| crystal | space group | case | method | remark | result |
|---|---|---|---|---|---|
| Cs2RhF6 | P-3m1 | - | GGA-PBEsol | - | E_form -2.24 eV atom⁻¹ |
| monoclinic CuAg₂SiSTe₃ | Cm | - | GGA-PBEsol | - | V/N 25.4 Å³/atom |
| tetragonal VNb₄Ge₃ | I4/mcm | - | r²SCAN | metallic, and in good metals electrons carry most of the heat | Pugh's ratio B/G 1.72; longitudinal sound velocity 6.29 km s⁻¹; sound velocity vT (shear mode) 3.60 km s⁻¹; average speed of sound 4.00 km s⁻¹; characteristic Debye temperature Θ 472 K; κph,min 1.2 W/(m K) |
| cubic CoVSi | F4̄3m | carriers: holes | a model fitted to full electron-phonon transport (PBEsol, on bands fitted to HSE06's, with spin-orbit coupling) | - | maximum p-type power factor (direction-averaged, from a model fitted to full matrix elements) 70 μW/(cm K²) |
| rhombohedral S₂₄AsBr₃ | R3m | - | r2SCAN+rVV10 | - | energy above hull (E_hull) 1 meV atom⁻¹; cohesive energy per atom 2.97 eV atom⁻¹; crystal density 2.44 g cm⁻³ |
| hexagonal KIF₂ | P6₃/mmc | - | DFT-LDA | - | minimum optical phonon frequency ω_min at the Γ point (imaginary modes negative) -41.24 cm-1 |
| PbAl2S4 | Cccm | - | HSE | - | calculated direct gap Eg^dir 3.49 eV |
| orthorhombic GaLiK₂As₂ | Cmce | - | r²SCAN | - | bulk elastic modulus 28 GPa |
| orthorhombic AlZnCu | Imm2 | - | r²SCAN | - | hyperbolic spectral bandwidth Δ(ħω) 0.00 eV; average interband contribution to Im(ε) in the 800–2500 nm range 67 |
| monoclinic Sn₃InBa₂ | Cm | - | r²SCAN | - | elastic tensor component C11 54.2 GPa; elastic tensor component C12 33.5 GPa; elastic tensor component C13 12.3 GPa; elastic tensor component C22 77.8 GPa; elastic tensor component C23 8.3 GPa; elastic tensor component C33 89.3 GPa |
| monoclinic Zn₂Cd₂TeSe₃ | C2 | - | r2SCAN+rVV10 | - | G 20 GPa; E 54 GPa |
| triclinic C₁₆H₁₁F₃N₂O₃ | P1̄ | - | HSE | - | calculated direct gap Eg^dir 3.35 eV; calculated Eg^SOC 3.35 eV |
| monoclinic LiSrSbTe₃ | P2₁/m | - | GGA-PBEsol | - | V/N 30.8 Å³/atom |
| hexagonal In₃AgZr₅ | P6₃/mcm | - | r²SCAN | - | ⟨q_Bader⟩(Zr) 1.00 e; ⟨q_Bader⟩(Ag) -0.81 e; ⟨q_Bader⟩(In) -1.40 e |
| Ba2CaCu3O6 | P4/mmm | - | r2SCAN+U | - | D(EF) 0.39 per eV per atom |
| rhombohedral Al₂ZnAu₄Sc | R3̄m | - | r²SCAN | - | G 29.2 GPa; E 80.7 GPa; Poisson's ratio σ 0.38; crystal density 11.6 g cm⁻³; inverse volume compressibility 107 GPa; universal anisotropy 2.0 |